{"compound": "barium magnesium nickel hydride BaMg2NiH8", "space_group": "R-3m, no. 166", "method": "r2SCAN+rVV10", "density ρ [g/cm3]": 3.47, "cohesive energy [eV atom⁻¹]": 2.79}
{"compound": "lithium aluminum niobium oxide LiAl2NbO6", "space_group": "R3, no. 146", "method": "r2SCAN", "density ρ [g/cm3]": 4.37, "energy above the lowest-energy combination of other phases [meV atom⁻¹]": 71, "cohesive energy [eV atom⁻¹]": 6.21}
{"compound": "BrCuTe4Zn4", "space_group": "Cm, no. 8", "method": "r2SCAN+rVV10", "density ρ [g/cm3]": 5.60, "energy above the lowest-energy combination of other phases [meV atom⁻¹]": 57, "cohesive energy [eV atom⁻¹]": 2.71}
{"compound": "intermetallic Ti2MoAl", "space_group": "F-43m, no. 216", "method": "PBE", "density ρ [g/cm3]": 5.67, "energy above the lowest-energy combination of other phases [meV atom⁻¹]": 178, "cohesive energy [eV atom⁻¹]": 5.21, "density of states at the Fermi level [per eV per atom]": 1.36}
{"compound": "CaNbVO6", "space_group": "P1", "method": "PBEsol", "density ρ [g/cm3]": 4.02}
{"compound": "strontium technetium silicide SrTcSi", "space_group": "P4/nmm, no. 129", "method": "PBE", "density ρ [g/cm3]": 4.69, "energy above the lowest-energy combination of other phases [meV atom⁻¹]": 37, "cohesive energy [eV atom⁻¹]": 4.68, "density of states at the Fermi level [per eV per atom]": 0.85}
{"compound": "O4Se5", "space_group": "P2, no. 3", "method": "optB86b-vdW", "density ρ [g/cm3]": 3.80, "energy above the lowest-energy combination of other phases [meV atom⁻¹]": 125}
{"compound": "lithium zinc fluoride Li2ZnF4", "space_group": "P4122, no. 91", "method": "r2SCAN", "density ρ [g/cm3]": 3.59, "energy above the lowest-energy combination of other phases [meV atom⁻¹]": 7, "cohesive energy [eV atom⁻¹]": 4.08}
{"compound": "B11 AuTi", "method": "r2SCAN", "density ρ [g/cm3]": 12.08, "energy above the lowest-energy combination of other phases [meV atom⁻¹]": 6, "cohesive energy [eV atom⁻¹]": 4.52, "density of states at the Fermi level [per eV per atom]": 0.51}
{"compound": "C2NaO6Pr", "space_group": "Pmc21, no. 26", "method": "PBE", "density ρ [g/cm3]": 3.88}
{"compound": "potassium copper cobalt fluoride K2CuCoF6", "space_group": "P42/mcm, no. 132", "method": "r2SCAN+U", "density ρ [g/cm3]": 3.96, "energy above the lowest-energy combination of other phases [meV atom⁻¹]": 32}
{"compound": "rock-salt ScP", "space_group": "Fm-3m", "method": "PBEsol", "density ρ [g/cm3]": 3.478, "average nearest-neighbor distance ⟨d_NN⟩ [angstrom]": 2.627, "cell length a [angstrom]": 5.253, "mean bond length between the Sc site and its 6 nearest neighbours [angstrom]": 2.627, "experiment": "density 3.28 g/cm³ (X-ray), a = 5.309 Å (NaCl type, 298 K)"}
{"compound": "Na3RhH4", "space_group": "Cmcm", "method": "r2SCAN", "density ρ [g/cm3]": 2.75, "energy above the lowest-energy combination of other phases [meV atom⁻¹]": 7, "cohesive energy [eV atom⁻¹]": 2.59}
{"compound": "gadolinium iridium tin hydride GdIrSnH2", "space_group": "P63/mmc, no. 194", "method": "r2SCAN", "density ρ [g/cm3]": 10.65, "cohesive energy [eV atom⁻¹]": 4.45, "density of states at the Fermi level [per eV per atom]": 0.40}
{"compound": "pyrochlore La2O7Ti2", "method": "r2SCAN", "density ρ [g/cm3]": 5.69, "energy above the lowest-energy combination of other phases [meV atom⁻¹]": 62, "cohesive energy [eV atom⁻¹]": 6.95, "experiment": "La2O7Ti2 (monoclinic layered perovskite, P21): density 5.78 g/cm³ (theoretical density from unit cell)"}
{"compound": "calcium silver silicide CaAgSi2", "space_group": "Cmcm, no. 63", "method": "r2SCAN", "density ρ [g/cm3]": 4.32, "energy above the lowest-energy combination of other phases [meV atom⁻¹]": 42, "cohesive energy [eV atom⁻¹]": 3.92, "density of states at the Fermi level [per eV per atom]": 0.22}